DFT results

Q: What does r²SCAN give for Ta4NiGa in P4/mcc?
A: The magnetic moment is 0.00 μB/formula unit.

Q: What does r²SCAN give for TiCrAs2 in P-3m1?
A: The magnetic moment is 0.00 μB/formula unit.

Q: What does r²SCAN give for K$_4$ZnF$_6$ in R-3c?
A: The magnetic moment is 0.00 μB/formula unit.

Q: What does r²SCAN give for LiMgTi$_2$TaC$_2$O$_3$ in R3m?
A: The magnetic moment is 0.00 μB/formula unit.

Task: estimate the r²SCAN result for antifluorite potassium hexachlororhenate in Fm-3m (remark: not the ground state).
Answer: magnetic moment 3.00 μB/formula unit

Q: What does HSE12s give for CePd2Al7In in #8 (remark: another spin order may be lower)?
A: The magnetic moment is 1.02 μB/formula unit.

Q: What does r²SCAN give for sodium cuprate(III) (NaCuO$_2$) in C2/m?
A: The magnetic moment is 0.00 μB/formula unit.

Q: What does r²SCAN give for Fe14CoGa in Cmmm?
A: The magnetic moment is 38.48 μB/formula unit.

Task: estimate the r²SCAN result for Zr5GeSb3 in P63/mcm.
Answer: magnetic moment 0.00 μB/formula unit

Task: estimate the r²SCAN+rVV10 result for tin diselenide (SnSe$_2$) in R-3m.
Answer: magnetic moment 0.00 μB/formula unit

Task: estimate the LDA result for CaInMnF$_6$ in P312 (remark: another spin order may be lower).
Answer: magnetic moment 4.00 μB/formula unit

Q: What does PBE+U give for Cu$_2$SbNi$_3$O$_8$ in P6$_3$mc (remark: another spin order may be lower)?
A: The magnetic moment is 3.00 μB/formula unit.